* Na4ZnPAs in R3m: r2SCAN meta-GGA unit-cell volume (hexagonal axes, 21 atoms) 536.9 Å³
* tetragonal ZrV$_2$N in P4/nmm: AM05 unit cell volume 101.9 Å³, number of formula units Z 2
* orthorhombic ordered In$_{0.5}$Al$_{0.25}$Ga$_{0.25}$As$_{0.25}$Sb$_{0.75}$ in Amm2: PBE+D3(BJ) volume of the unit cell (16 atoms) 489.4 Å³
* monoclinic ordered Ba$_2$Zn$_{0.5}$Cd$_{0.5}$AsSb in Cm: DFT (PBEsol) unit cell volume 662.1 Å³, number of atoms in the cell 20
* triclinic lithium dichromate in P$\bar{1}$: r2SCAN+rVV10 unit cell volume (22 atoms) 282.3 Å³, volume per atom 12.83 Å³
* monoclinic CoPtNi$_2$Si$_4$ in Pm: PET-OMat-S (machine-learned potential) cell volume (Z = 1) 103.0 Å³, volume per atom 12.88 Å³
* tetragonal MgZr$_3$C$_2$N$_2$ in P$\bar{4}$m2: r2SCAN meta-GGA conventional cell volume 295.2 Å³, number of atoms in the cell 24, volume per atom 12.30 Å³
* Na2S2O3 in Cm: r2SCAN+rVV10 unit cell volume 256.5 Å³, number of atoms in the cell 14, volume per atom 18.32 Å³